Computed values

formula & symmetry & theory & remark & unit cell volume (12 atoms) [Å³] \\
\hline
Ge3Ga3Sb3Se2S & P31m & PBEsol+D3(BJ) & doubtful: it relaxed to a cell whose proportions differ from the given one's by over 8% & 294.0 \\